We ran r²SCAN on CaIrCu (Imma, No. 74) and found that its energy above hull is 0.0 meV/atom, its cohesive energy is 4.74 eV/atom, its states at Fermi level is 0.57 per eV per atom, its unenhanced Sommerfeld coefficient is 4.05 mJ/(mol K²), its density is 9.59 g/cm³ and its formation energy with spin-orbit coupling is -0.370 eV/atom.

When Hf₂TaGe₆ (C222, No. 21) is calculated with r²SCAN, the energy above hull is 56 meV/atom, the cohesive energy is 5.24 eV/atom, the states at Fermi level is 0.26 per eV per atom, the unenhanced Sommerfeld coefficient is 5.58 mJ/(mol K²), the density is 10.58 g/cm³ and the formation energy with spin-orbit coupling is -0.355 eV/atom.

We ran r²SCAN on ZrTi₄In₃ (P4/mmm, No. 123) and found that its energy above hull is 58 meV/atom, its cohesive energy is 4.17 eV/atom, its states at Fermi level is 0.72 per eV per atom, its unenhanced Sommerfeld coefficient is 13.60 mJ/(mol K²) and its density is 6.63 g/cm³.

When Ti₃CuN (Pm3̄m, No. 221) is calculated with r²SCAN, the energy above hull is 47 meV/atom, the cohesive energy is 5.44 eV/atom, the states at Fermi level is 0.60 per eV per atom, the unenhanced Sommerfeld coefficient is 7.00 mJ/(mol K²) and the density is 5.49 g/cm³.

We ran r²SCAN on Ti₃C₂ (C2/m, No. 12) and found that its energy above hull is 0.0 meV/atom, its cohesive energy is 6.76 eV/atom, its states at Fermi level is 0.42 per eV per atom, its unenhanced Sommerfeld coefficient is 5.00 mJ/(mol K²) and its density is 4.59 g/cm³.

We ran r2SCAN+rVV10 on La₄AuPTe₂ (P2/m, No. 10) and found that its energy above hull is 62 meV/atom, its cohesive energy is 5.23 eV/atom, its states at Fermi level is 0.76 per eV per atom, its unenhanced Sommerfeld coefficient is 14.40 mJ/(mol K²), its density is 6.91 g/cm³ and its formation energy with spin-orbit coupling is -1.583 eV/atom.

When CaAg₄P₂ (Cmmm, No. 65) is calculated with r²SCAN, the energy above hull is 61 meV/atom, the cohesive energy is 3.25 eV/atom, the states at Fermi level is 0.25 per eV per atom, the unenhanced Sommerfeld coefficient is 4.13 mJ/(mol K²) and the density is 6.89 g/cm³.

We ran r²SCAN on simple hexagonal Sn and found that its energy above hull is 136 meV/atom, its cohesive energy is 3.12 eV/atom, its states at Fermi level is 0.47 per eV per atom, its unenhanced Sommerfeld coefficient is 1.11 mJ/(mol K²), its density is 7.16 g/cm³ and its formation energy with spin-orbit coupling is 0.138 eV/atom. In the lab, Sn (body-centred tetragonal, I41/amd) shows a density of 7.28 g/cm³. In the lab, Sn (gray, Fd-3m) shows a formation enthalpy of -0.5 kcal/mol (298 K). In the lab, Sn (phase not stated) shows a Sommerfeld coefficient of 1.78 mJ/(mol K²) (extrapolated to 0 K). In the lab, Sn (tetragonal, I41/amd) shows a cohesive energy of 3.14 eV per atom.